KVO2(SeO4)·3H2O [P21], electrons / r2SCAN + spin-orbit coupling / Seebeck coefficient at 300 K (doping 1e+18 per cm³): -733 μV/K / Seebeck coefficient at 300 K (doping 1e+19 per cm³): -535 μV/K / Seebeck coefficient at 300 K (doping 1e+20 per cm³): -338 μV/K / Seebeck coefficient at 300 K (doping 1e+21 per cm³): -148 μV/K
monoclinic Pd4Zr3As4 [No. 6], free carriers (electrons) / r2SCAN + spin-orbit coupling (remark: The undoped crystal's own electrons and holes change the coefficient by 10 μV/K or more up to 10²¹ per cm³ at 300 K, up to 10²¹ at 600 K and up to 10²¹ at 900 K, and the second set's often at heavier doping and lower temperature too. Those values, of which some even have their sign reversed, hang on the overlap, and on giving electrons and holes the same relaxation time. r2SCAN can close a real gap. HSE06 gives these bands no gap) / Seebeck coefficient at 300 K (doping 1e+18 per cm³): -3 μV/K / Seebeck coefficient at 300 K (doping 1e+19 per cm³): -3 μV/K / Seebeck coefficient at 300 K (doping 1e+20 per cm³): -6 μV/K / Seebeck coefficient at 300 K (doping 1e+21 per cm³): -16 μV/K
orthorhombic cesium pertechnetate (CsTcO4) [No. 62], free carriers (electrons) / HSE06 + spin-orbit coupling (remark: The electrons are so heavy that they may hop rather than move in bands, which the calculation assumes) / Seebeck coefficient at 300 K (doping 1e+18 per cm³): -681 μV/K / Seebeck coefficient at 300 K (doping 1e+19 per cm³): -483 μV/K / Seebeck coefficient at 300 K (doping 1e+20 per cm³): -292 μV/K / Seebeck coefficient at 300 K (doping 1e+21 per cm³): -142 μV/K
Ba4Sn2O [P21/m], electrons / r2SCAN + spin-orbit coupling (remark: The undoped crystal's own electrons and holes change the coefficient by 10 μV/K or more up to 10²⁰ per cm³ at 300 K, up to 10²⁰ at 600 K and up to 10²¹ at 900 K, and the second set's often at heavier doping and lower temperature too. Those values hang on the overlap, and on giving electrons and holes the same relaxation time. r2SCAN can close a real gap. HSE06 gives these bands no gap) / Seebeck coefficient at 300 K (doping 1e+18 per cm³): -18 μV/K / Seebeck coefficient at 300 K (doping 1e+19 per cm³): -26 μV/K / Seebeck coefficient at 300 K (doping 1e+20 per cm³): -83 μV/K / Seebeck coefficient at 300 K (doping 1e+21 per cm³): -43 μV/K
InZr2C MAX phase, p-type carriers / r2SCAN + spin-orbit coupling (remark: The undoped crystal's own electrons and holes change the coefficient by 10 μV/K or more up to 10²¹ per cm³ at 300 K, up to 10²¹ at 600 K and up to 10²¹ at 900 K, and the second set's often at heavier doping and lower temperature too. Those values hang on the overlap, and on giving electrons and holes the same relaxation time. r2SCAN can close a real gap. HSE06 gives these bands no gap) / Seebeck coefficient at 300 K (doping 1e+18 per cm³): 3 μV/K / Seebeck coefficient at 300 K (doping 1e+19 per cm³): 3 μV/K / Seebeck coefficient at 300 K (doping 1e+20 per cm³): 3 μV/K / Seebeck coefficient at 300 K (doping 1e+21 per cm³): 5 μV/K
Ca3As2P [P-62m], holes / r2SCAN + spin-orbit coupling (remark: The undoped crystal's own electrons and holes change the coefficient by 10 μV/K or more up to 10¹⁹ per cm³ at 300 K, up to 10²⁰ at 600 K and up to 10²⁰ at 900 K, and the second set's often at heavier doping and lower temperature too. Those values, of which some even have their sign reversed, hang on the gap, and on giving electrons and holes the same relaxation time. r2SCAN usually makes a gap too narrow. HSE06 gives these bands a gap of 0.37 eV) / Seebeck coefficient at 300 K (doping 1e+18 per cm³): -143 μV/K / Seebeck coefficient at 300 K (doping 1e+19 per cm³): 146 μV/K / Seebeck coefficient at 300 K (doping 1e+20 per cm³): 87 μV/K / Seebeck coefficient at 300 K (doping 1e+21 per cm³): 30 μV/K
tetragonal InKTe2 [No. 140], p-type carriers / r2SCAN + spin-orbit coupling (remark: The undoped crystal's own electrons and holes change the coefficient by 10 μV/K or more up to 10¹⁸ per cm³ at 900 K, and the second set's often at heavier doping and lower temperature too. Those values hang on the gap, and on giving electrons and holes the same relaxation time. r2SCAN usually makes a gap too narrow. HSE06 gives these bands a gap of 1.58 eV) / Seebeck coefficient at 300 K (doping 1e+18 per cm³): 588 μV/K / Seebeck coefficient at 300 K (doping 1e+19 per cm³): 390 μV/K / Seebeck coefficient at 300 K (doping 1e+20 per cm³): 197 μV/K / Seebeck coefficient at 300 K (doping 1e+21 per cm³): 55 μV/K
monoclinic Ag5LaBa2Se6 [No. 12], p-type carriers / r2SCAN + spin-orbit coupling / Seebeck coefficient at 300 K (doping 1e+18 per cm³): 475 μV/K / Seebeck coefficient at 300 K (doping 1e+19 per cm³): 281 μV/K / Seebeck coefficient at 300 K (doping 1e+20 per cm³): 117 μV/K / Seebeck coefficient at 300 K (doping 1e+21 per cm³): 38 μV/K
NaCu2NbS4 [Ama2], holes / HSE06 + spin-orbit coupling / Seebeck coefficient at 300 K (doping 1e+18 per cm³): 658 μV/K / Seebeck coefficient at 300 K (doping 1e+19 per cm³): 460 μV/K / Seebeck coefficient at 300 K (doping 1e+20 per cm³): 271 μV/K / Seebeck coefficient at 300 K (doping 1e+21 per cm³): 117 μV/K
orthorhombic SnTi2CaO6 [No. 38], p-type carriers / r2SCAN + spin-orbit coupling / Seebeck coefficient at 300 K (doping 1e+18 per cm³): 573 μV/K / Seebeck coefficient at 300 K (doping 1e+19 per cm³): 376 μV/K / Seebeck coefficient at 300 K (doping 1e+20 per cm³): 183 μV/K / Seebeck coefficient at 300 K (doping 1e+21 per cm³): 47 μV/K
tetragonal ZnLa2BaS5 [No. 140], p-type carriers / r2SCAN + spin-orbit coupling / Seebeck coefficient at 300 K (doping 1e+18 per cm³): 522 μV/K / Seebeck coefficient at 300 K (doping 1e+19 per cm³): 328 μV/K / Seebeck coefficient at 300 K (doping 1e+20 per cm³): 161 μV/K / Seebeck coefficient at 300 K (doping 1e+21 per cm³): 49 μV/K
tetragonal strontium metatantalate (SrTa2O6) [No. 123], free carriers (electrons) / HSE06 + spin-orbit coupling / Seebeck coefficient at 300 K (doping 1e+18 per cm³): -465 μV/K / Seebeck coefficient at 300 K (doping 1e+19 per cm³): -271 μV/K / Seebeck coefficient at 300 K (doping 1e+20 per cm³): -103 μV/K / Seebeck coefficient at 300 K (doping 1e+21 per cm³): -22 μV/K